Simulation summary

formula & space group & system & measured & method & remark & result \\
\hline
rock salt LaTe & Fm-3m, no. 225 & - & formation enthalpy -279.2 kJ/mol (298 K, Knudsen effusion mass spectrometry) & r2SCAN & - & enthalpy of formation -1.8 eV/atom \\
Nb$_{8}$Fe & Fmmm, no. 69 & - & - & r2SCAN+rVV10 & - & lowest intraband plasma frequency over all polarization directions 3.88 eV; ω$_{p}$ (maximum over directions) 4.22 eV; ω$_{p}$,a 3.99 eV; plasma frequency for light polarized along b 4.22 eV; unscreened plasma frequency along c 3.88 eV; RMS Fermi velocity v$_{F}$,rms 3.13 10⁵ m/s \\
KTlO$_{2}$ & R-3m, no. 166 & Ba$_\text{K}$, Δμ at the growth limit of lowest defect ΔH$_{f}$ & - & r2SCAN with HSE06 band edges & further charges may be stable & charge-state +1 formation energy (E$_{F}$ at the VB maximum) -1.50 eV \\
Sr$_{3}$Zn$_{3}$Al & C2/m, no. 12 & (001) face, outermost layer SrZn, subsurface SrZn and Sr & - & r2SCAN & - & specific surface energy 0.6 J m-2 \\
ZnTiSb2O6 & P1 & - & - & r2SCAN & signs depend on the cell's orientation & EO coefficient r41 -4.26 pm/V; EO coefficient r42 3.25 pm/V; EO coefficient r23 2.12 pm/V; EO coefficient r32 -1.79 pm/V; EO coefficient r43 -1.49 pm/V; EO coefficient r33 1.45 pm/V \\
rhombohedral BaBiO$_{3}$ & - & Na$_\text{Bi}$ (site 2 of 2), 1/8 substitution & - & PBEsol & doubtful: the cell's symmetry or starting geometry may have kept it from a lower structure & calculated energy separation between the highest filled and lowest empty states 0.000 eV \\
melt-quenched amorphous SiMgON (33.6 at.% Si, 2.5 at.% Mg, 52.4 at.% O and 11.5 at.% N) & - & - & - & HSE06 & a learned potential made the glass & calculated E$_{g}$ (with band tails) 4.988 eV \\
C$_{22}$H$_{24}$N$_{4}$NiO$_{8}$ & P-1, no. 2 & - & - & r2SCAN+rVV10 & - & hull distance 154 meV per atom; cohesive energy of the solid 4.98 eV/atom; mass per unit volume 1.63 g/cm³ \\
TlIBr$_{6}$ & P-1, no. 2 & - & - & r2SCAN & - & calculated bandgap energy 1.9 eV \\
CeRhZn & Pnma, no. 62 & - & - & r2SCAN & - & atomic volume 19 Å³/atom \\
Ca$_{2}$Nb$_{2}$O$_{7}$ & Cmc2$_{1}$, no. 36 & electrons as charge carriers & - & r2SCAN+SOC & - & S (600 K, doping 1e+18 cm⁻³) -711 μV/K; S (600 K, doping 1e+19 cm⁻³) -513 μV/K; S (600 K, doping 1e+20 cm⁻³) -316 μV/K; S (600 K, doping 1e+21 cm⁻³) -128 μV/K \\
Ba(H2PO2)2 & Ccce & electrons & - & HSE06+SOC & - & maximum power factor per unit relaxation time (PF/τ) for Seebeck magnitudes ≥ 100 μV/K at 600 K 10 ×10¹⁰ W/(m K² s) \\
VSnO4 & Cmmm & 1 + 1 superlattice & - & LAK & doubtful: it includes the strain energy of another functional's geometry & enthalpy of formation -2.4 eV/atom \\
Cs$_{2}$MgInSb$_{2}$ & Ibam, no. 72 & - & - & r2SCAN+rVV10 & - & plasma energy 2.18 eV; v$_{F}$,rms 7.21 ×10⁵ m/s; figure of merit ρ$_{0λ}$ 75.0 ×10⁻¹⁶ Ω m²; smallest principal plasma frequency 0.09 eV; maximum plasma frequency 2.96 eV; resistivity–mean free path product along the best axis 40.8 ×10⁻¹⁶ Ω m² \\
Bi$_{2}$MgS$_{4}$ & R-3m, no. 166 & - & - & r2SCAN+SOC & - & r²SCAN bandgap including SOC 0.85 eV \\
CoSnF4 & P-1 & - & - & r2SCAN+U & - & slope of E$_{g}$ versus pressure -79.9 meV/GPa; calculated derivative of the band gap with respect to ln V 2.44 eV; calculated direct-gap volume deformation potential a$_{V}$ 2.53 eV; logarithmic volume derivative of the magnetic moment 0.04; B 30.6 GPa \\
BaErF$_{5}$ & C2/c, no. 15 & - & - & r2SCAN & - & closest Er–F contact distance 2.20 angstrom; closest Ba–F contact distance 2.67 angstrom \\
In4As3P & P-43m & interstitial P, in the growth that favours it most & - & r2SCAN+rVV10 with HSE06 band edges & - & charge-state +3 formation energy (E$_{F}$ at the VB maximum) 2.50 eV; charge-state +2 formation energy (E$_{F}$ at the VB maximum) 2.35 eV; charge-state +1 formation energy (E$_{F}$ at the VB maximum) 2.19 eV; charge-state 0 formation energy (E$_{F}$ at the VB maximum) 2.79 eV; charge-state -1 formation energy (E$_{F}$ at the VB maximum) 3.68 eV \\
RhAsSe & P213 & on the lattice of RhAsTe & - & HSE06 & - & calculated bandgap energy 1.2 eV \\
Nb–AlP (001) interface & - & - & - & r2SCAN with HSE06 band edges & this method failed a lab check: a barrier's change between two contacts on one III–V crystal; this method failed a lab check: a barrier's change between two nitrides or other such compounds on Si or Ge & barrier height Φ$_{Bn}$ 0.430 eV; barrier height Φ$_{Bp}$ 1.83 eV \\
Al$_{4}$GeS$_{7}$ & Pmn2$_{1}$, no. 31 & evaluated at temperature T = 300 K & - & r2SCAN & - & percentage ratio of third-order to harmonic forces under classical thermal sampling 18; 4ph percentage of the scattering rate of heat-carrying modes 32; percentage contribution of tunneling to thermal conductivity 43 \\
Cs$_{2}$MnV$_{2}$O$_{6}$Br$_{2}$ & Cmm2, no. 35 & - & - & r2SCAN+U & - & electric field gradient (EFG) V$_{zz}$ at cesium nuclei 4.70 ×10²¹ V/m²; EFG asymmetry (Cs) 0.19; magnitude of the Cs quadrupole coupling constant 0.390 MHz; highest nuclear quadrupole resonance frequency of cesium 0.083 MHz; electric field gradient (EFG) V$_{zz}$ at manganese nuclei -8.84 ×10²¹ V/m²; EFG asymmetry (Mn) 0.24 \\
Li$_{3}$CoGa$_{3}$O$_{8}$ & R-3m, no. 166 & - & - & r2SCAN+U & - & average Bader volume of Li 3.0 Å³; average Bader volume of Co 6.6 Å³; average Bader volume of Ga 6.9 Å³; average Bader volume of O 12.8 Å³ \\
InAl$_{3}$P$_{3}$As & Pmm2, no. 25 & - & - & HISS & - & calculated min. direct gap 2.510 eV \\
SrRhSb & Pnma, no. 62 & - & - & r2SCAN & - & imaginary part of the interband dielectric function at 0.5 eV 62; imaginary part of the interband dielectric function at 0.75 eV 39; imaginary part of the interband dielectric function at 1 eV 26; imaginary part of the interband dielectric function at 1.25 eV 14; imaginary part of the interband dielectric function at 1.5 eV 8.6; imaginary part of the interband dielectric function at 2 eV 6.6 \\
Sr$_{3}$Mg$_{2}$Cu$_{2}$As$_{4}$ & P-3m1, no. 164 & evaluated at temperature T = 600 K & - & r2SCAN & - & lattice thermal conductivity κ$_{L}$ 2.0 W/m-K; lattice contribution to thermal conductivity in the isotopically pure limit 2.0 W/m-K; κ$_{lat}$ (grain size 100 nm) 1.6 W/m-K; phonon thermal diffusivity D$_{ph}$ 1.1 mm²/s; volumetric heat capacity at constant volume 1.74 MJ/(m³ K); heat-capacity-weighted phonon–phonon linewidth in per cent of frequency 3.2 \\
Y$_{4}$AlGe$_{3}$ & Pmm2, no. 25 & - & - & r2SCAN & - & elastic constant C$_{44}$ 54.1 GPa; elastic constant C$_{55}$ 40.6 GPa; elastic constant C$_{66}$ 89.2 GPa \\
Sc3Cu2Ga & P-3m1 & (01-13) surface & - & r2SCAN & - & specific surface energy 1.4 J m-2 \\
Ba2Mn(PO4)2 & P21/c & (001) surface, ending in O over Ba and PO2, from the bulk band edges & - & r2SCAN+U & - & surface electron affinity χ 0.3 eV \\
Sc$_{4}$AsTe$_{2}$S & P2/m, no. 10 & - & - & r2SCAN & - & 400–700 nm absorption cross section per volume of a sphere in water in the small-particle limit 16 μm²/μm³; 700–1350 nm absorption cross section per volume of a sphere in water in the small-particle limit 11 μm²/μm³ \\
WMn$_{3}$B$_{4}$ & Pmm2, no. 25 & - & - & r2SCAN & - & G-modulus 197 GPa; Young's modulus of elasticity 473 GPa \\
CdC$_{6}$O$_{4}$Cl$_{2}$·3H$_{2}$O & C2/c, no. 15 & - & - & r2SCAN+rVV10 shifted to the HSE06 gap & - & static refractive index n(0) 1.87; ion-clamped dielectric constant 3.51; n at 589 nm 2.03; Δn(λ → ∞) 0.399; Δn(589 nm) 0.559; direct absorption onset at α = 1 μm⁻¹ 2.27 eV \\